DFT (PBEsol) gives BaGa2Ni (space group #63) a conventional cell volume (16 atoms) of 338.8 Å³.
r2SCAN+rVV10 predicts that manganese germanium nitride (MnGeN2) (space group #115) has a conventional cell volume (Z = 1) of 45.84 Å³ and a volume per atom of 11.46 Å³.
DFT (LDA) gives AlSi2Y2 (space group #71) a conventional cell volume (Z = 2) of 193.0 Å³.
DFT (r2SCAN) gives O5Sn8Ti2 (space group #4) a conventional cell volume (Z = 2) of 707.1 Å³.
r2SCAN+rVV10 gives SSn5 (space group #51) a conventional cell volume (Z = 2) of 407.6 Å³ and a volume per atom of 33.97 Å³.
PBEsol+D3(BJ) gives AuLiP2 (space group #8) (remark: doubtful: this method may have relaxed the cell to another structure than the given one) a conventional cell volume of 129.2 Å³ and a number of atoms in the cell of 8.
optB88-vdW gives Ca3SnSe4 (space group Cmmm) a conventional cell volume (16 atoms) of 432.5 Å³.
r2SCAN+U predicts that BaMnO2 (space group #122) has a conventional cell volume of 268.6 Å³ and a number of formula units Z of 4.
DFT (PBEsol) predicts that Ca6PBiCl6 (space group P4/mmm) has a conventional cell volume (14 atoms) of 395.3 Å³.
hybrid DFT (HSE06) predicts that rubidium hydroxide (RbOH) (space group #36) has a conventional cell volume (12 atoms) of 195.4 Å³.
DFT (PBEsol) predicts that rhenium (Re) (space group #223) has a conventional cell volume (8 atoms) of 118.3 Å³.
DFT (r2SCAN) gives Pt2Rh (space group #164) a conventional cell volume of 44.37 Å³, a number of formula units Z of 1 and a volume per atom of 14.79 Å³.
MACE-MPA-0+D3(BJ) (machine-learned potential) gives anti-Ruddlesden–Popper As2Ca4O a conventional cell volume of 313.2 Å³ and a number of atoms in the cell of 14.
PET-MAD-S 1.6 (machine-learned potential) gives Cd5HgTe6 (space group #156) a conventional cell volume (12 atoms) of 423.5 Å³.
r2SCAN+rVV10 predicts that LiNaO2 (space group #194) has a conventional cell volume of 79.36 Å³, a number of formula units Z of 2 and a volume per atom of 9.920 Å³.
r2SCAN+rVV10 gives Au4MoTe4 (space group #11) a conventional cell volume (72 atoms) of 1747 Å³.
DFT (PBEsol) predicts that AlGa2PAs2 (space group I-4m2) has a conventional cell volume of 262.1 Å³, a number of atoms in the cell of 12 and a volume per atom of 21.84 Å³.
MACE-MPA-0 (machine-learned potential) predicts that Au2CaPd3 (space group #65) has a conventional cell volume of 234.9 Å³, a number of formula units Z of 2 and a volume per atom of 19.58 Å³.
SG4 gives In2Sr3Zn (space group #123) a conventional cell volume (6 atoms) of 185.9 Å³ and a volume per atom of 30.98 Å³.
DFT (r2SCAN) gives NiPd2Zn (space group #123) a conventional cell volume of 53.64 Å³, a number of formula units Z of 1 and a volume per atom of 13.41 Å³.
DFT (r2SCAN) gives Hf7Ti2Tl6 (space group #165) a conventional cell volume (30 atoms) of 700.8 Å³ and a volume per atom of 23.36 Å³.
r2SCAN+rVV10 gives S2SnSr (space group #11) a conventional cell volume (Z = 2) of 209.5 Å³ and a volume per atom of 26.19 Å³.
DFT (PBE) predicts that Hf2N2Ni (space group #139) has a conventional cell volume of 119.0 Å³ and a number of atoms in the cell of 10.
r2SCAN+rVV10 gives C3H16As2N2O8 (space group C2/c) a conventional cell volume (124 atoms) of 1025 Å³.